Simulation summary

formula & symmetry & system & functional & electronic permittivity with the gap widened to HSE06's & static permittivity with the gap widened to HSE06's \\
\hline
BeCdS$_2$ & I$\bar{4}$2d, No. 122 & carriers: electrons & PBEsol, with the gap widened to HSE06's & 5.2 & 8.8 \\
cubic cadmium telluride & - & carriers: both & PBEsol, with the gap widened to HSE06's & 7.4 & 10.8 \\